Simulation summary

r²SCAN run on AuNTaV2 (P4/mmm, No. 123) finished: maximum spin moment within an atomic sphere = 1.41 Bohr magnetons, total energy of the lowest non-AM ordering minus that of the lowest AM ordering = -56 meV per magnetic atom
BLYP run on Cs3FH2 (Immm, No. 71) finished: cell volume per atom = 33 A^3/atom
r2SCAN+rVV10 run on F-43m AlP(110) on Fd-3m Si(110), fit 2 (remark: this method missed its lab check) finished: valence band discontinuity ΔEv (positive if higher in AlP) = -1.03 eV, conduction band discontinuity ΔEc (positive if higher in AlP) = 0.10 eV; vs lab value: the interface of AlP with Si: valence band offset 1.35 eV (Si's edge is the higher)
r²SCAN run on La6C2O2N (C2/m) finished: net spin moment = 0.1 μB per atom
PBEsol run on Ag4Ga2La (Cmmm, No. 65), (130) face finished: surface energy σ = 1.1 J/m^2
r2SCAN+U run on Fe21Ga7O40 (C2, No. 5) finished: bulk elastic modulus = 184 GPa
r²SCAN run on a-SiO2/largely crystalline HfO2 stack with a dipole layer of 75% Al/25% Gd oxide (remark: a learned potential made the glass) finished: threshold-voltage change (ΔVTH) = -0.094 V, additional thickness = 2.141 Å, ΔE per cation vs. crystalline oxide = 0.272 eV
r²SCAN run on Al2O9Sr3Ti (P-3m1, No. 164), (0001) plane strained biaxially by -0.5% finished: lowest ω_opt(Γ) (< 0 if imaginary) = 132.6 cm^-1
r²SCAN run on Y0.1Sc0.9VO4 (I41/a), random alloy finished: mean nearest-neighbour Y–O distance = 2.33 Å, mean nearest-neighbour Sc–O distance = 2.23 Å
r2SCAN+rVV10 run on film of Ti2N(111) on TiSi2(111) (Fddd) finished: work of separation per unit area = 3.33 J/m^2, smallest cross-interface atomic separation = 1.87 Å, contact potential difference Φ(Ti2N) − Φ(TiSi2) = -0.27 eV
Boltzmann equation in r2SCAN run on BaO2Zn (P3121, No. 152) finished: coherence fraction κC/(κP + κC) at 300 K from r2SCAN BTE calculations = 9.37 %, κL,max/κL,min at 300 K (r2SCAN, BTE) = 1.16, lowest directional κL at 300 K (r2SCAN, phonon BTE) = 2.72 W/m-K, r2SCAN BTE mode-averaged phonon linewidth normalized by frequency at 300 K = 3.17 %, average κL at 300 K (BTE, r2SCAN) = 2.87 W/m-K, mean phonon thermal conductivity κph at 300 K and 20 nm grain size calculated with the r2SCAN functional = 1.25 W/m-K
r2SCAN + SOC run on CrW3O12 (P1) finished: electrical conductivity per relaxation time σ/τ of the undoped material in its most conductive direction at 900 K = 9.1e-05 ×10¹⁸ per Ω m s, σ/τ (no doping, second principal direction, T = 900 K) = 7.6e-05 ×10¹⁸ per Ω m s, σ/τ (no doping, third principal direction, T = 900 K) = 6e-05 ×10¹⁸ per Ω m s
PET-OMat-S (machine-learned potential) run on AsPt5Zr (P4/mmm, No. 123) finished: elastic tensor component C44 = 48.80 GPa, Hill-averaged Poisson ratio = 0.364, isotropic aggregate VP = 3.970 km/s, transverse wave speed cT in a polycrystalline solid = 1.836 km/s, elastic Debye temperature θD = 239.8 K
r²SCAN run on orthorhombic YF3 (Pnma) finished: CBM effective mass = 3.20 m_e
mBEEF run on SrGeV2O8 (C2/m) (remark: doubtful) finished: CBM effective mass = 3.00 m_e
r2SCAN with HSE06 band edges run on AuGa2/ZnSe(110) metal-semiconductor junction (remark: this method failed a lab check: a barrier's change between two contacts on one III–V crystal; this method failed a lab check: a barrier's change between two nitrides or other such compounds on Si or Ge) finished: Schottky barrier to the conduction band = 0.747 eV, Schottky barrier to the valence band = 1.54 eV
r2SCAN+rVV10 shifted to the HSE06 gap run on InNp2Rb3S6 (C2/m, No. 12) finished: nb(589 nm) = 1.22, a-axis refractive index at 589 nm = 1.24, index of refraction at 589 nm for light polarized perpendicular to the ab-plane = 2.24
r²SCAN run on GeIrMg (Pnma, No. 62) finished: maximum ρλ over the transport axes = 23.7 ×10⁻¹⁶ Ω m²
r2SCAN+U and HSE06 run on FeNaO4P (Pnma, No. 62) finished: wavenumber ν̃ of the most intense IR line = 1034 cm^-1, band strength A of the most intense IR absorption = 942 km/mol, IR intensity summed over all modes = 4344 km/mol, highest polar LO phonon frequency = 1150 cm^-1
PBEsol with its own U and V run on Ag2I4MoO14 (C2/c, No. 15), r²SCAN-relaxed geometry finished: calculated band-gap energy = 2.1 eV
r²SCAN run on InRhTm (P-62m, No. 189) finished: spectral reflectance R(λ) at 450 nm = 54 %, spectral reflectance R(λ) at 550 nm = 44 %, spectral reflectance R(λ) at 633 nm = 48 %, spectral reflectance R(λ) at 650 nm = 50 %
r2SCAN + SOC run on AgGeInS4 (I-4, No. 82), holes in the valence band finished: peak τ-scaled power factor σS²/τ at 300 K = 25 ×10¹⁰ W/(m K² s), peak τ-scaled power factor σS²/τ at 600 K = 35 ×10¹⁰ W/(m K² s), peak τ-scaled power factor σS²/τ at 900 K = 37 ×10¹⁰ W/(m K² s)
M05-2X run on Al2BGaP4 (R3m, No. 160), (0001) plane strained biaxially by -2.4% finished: calculated band-gap energy = 3.6 eV
r2SCAN shifted to the HSE06 gap run on BaBiNbO6 (P-31c, No. 163) finished: long-wavelength refractive index = 2.06, ε∞ = 4.26, 589 nm refractive index = 2.16, double refraction at long wavelengths = 0.183, birefringence at 589 nm = 0.233, Abbe no. = 14
r2SCAN+rVV10 run on Bi3Te (Pmmn, No. 59) finished: bare Drude plasma energy = 9.33 eV, minimum Drude plasma frequency over polarization directions = 8.78 eV, lowest volume plasmon energy Ep = 5.37 eV, −ε′/ε″ (633 nm) = 4.1, αs (opaque sample) = 8 %, visible light transmission (VLT) through a 10 nm film = 24 %
r2SCAN+rVV10 run on LiMnO4·3H2O (P63mc, No. 186) finished: distance to the convex hull = 46 meV/atom, atomisation energy per atom = 3.87 eV/atom, calculated density = 2.28 g/cm³; vs lab value: density 2.06 g/cm³ (hexagonal, 298 K)
r2SCAN with HSE06's shift run on amorphous HfLaSiOxNy (Hf:La:Si = 76:16:8, O:N = 56:44) (remark: a learned potential made the glass) finished: calculated Tauc band gap = 3.528 eV, n (λ = 633 nm) = 2.338
HSE06 run on ordered Ti0.5Zr0.5Zn (P4/mmm, No. 123) finished: calculated band-gap energy = 0.0 eV
r2SCAN+rVV10 run on Sc5Te3 (P63/mcm) finished: enthalpy of formation = -0.9 eV/atom
r2SCAN+rVV10 shifted to the HSE06 gap run on FrPd2S3 (R-3m, No. 166) finished: calculated onset energy in excess of the band gap Eg = 0.04 eV, lowest photon energy with direct absorption coefficient α_dir ≥ 10 μm⁻¹ = 2.03 eV, direct optical absorption coefficient α at λ = 589 nm = 19 per μm, theoretical maximum power conversion efficiency of a 0.5 μm thick solar cell from direct absorption = 25.3 %
r²SCAN run on AlNb5Sn2 (I4/mcm, No. 140) finished: maximum ρλ over the transport axes = 24.6 ×10⁻¹⁶ Ω m²
r2SCAN+rVV10 with HSE06 band edges run on MgHg2S3 (Imm2), S vacancy, site 4d at 0 0.16 0.25, in the growth that favours it most finished: formation energy with the Fermi level at midgap = 1.15 eV